Calculated properties

- Y2PS (R-3m): r2SCAN+rVV10 formation energy per atom -2.17 eV per atom
- SnLaOS2 (P4/nmm, tetragonal): DFT-r2SCAN formation energy per atom -1.91 eV per atom
- SnPb7Te8 (Fm-3m, cubic): DFT-r2SCAN formation energy per atom -0.48 eV per atom
- Cs4H4TeS3 (Cm, monoclinic): vdW-DF3-opt2 (remark: doubtful: it includes the strain energy of another functional's geometry) formation energy per atom -0.71 eV per atom